Formula; Space group; System; Functional; Remark; Result
GaDy3O6; #36; -; HSE; 4f levels left out; calculated band-gap energy 5.33 eV
MoWS4; #38; substitutional nickel impurity at the tungsten site, in the growth that favours it most; r2SCAN+rVV10 with HSE06 band edges; -; defect formation energy E^f for a mid-gap Fermi level 2.83 eV
Nb4GaS8; #216; dilute Mn solute; r²SCAN; it replaces Nb; impurity moment μ_imp 4.2 μ_B
GaMgAg2Te4; #82; -; r2SCAN+rVV10; -; "L* value 55; a* value -8; b* value 1; CIELAB chroma C* 8"
AuRbBr6; #2; -; HSE; -; calculated band-gap energy 2.07 eV
Rh5Sc4Ca; #123; -; r²SCAN; -; formation energy from the elements -0.94 eV/atom
SnZn2Pt9; #123; -; r²SCAN; -; "orbital-resolved DOS at E_F for Pt 5d (eV⁻¹ per Pt atom) 0.79; orbital-resolved DOS at E_F for Zn 3d (eV⁻¹ per Zn atom) 0.015; orbital-resolved DOS at E_F for Sn 5s (eV⁻¹ per Sn atom) 0.15; orbital-resolved DOS at E_F for Sn 5p (eV⁻¹ per Sn atom) 0.17"
cubic dititanium carbide; -; (100)-oriented surface; r²SCAN; -; work function Φ 3.80 eV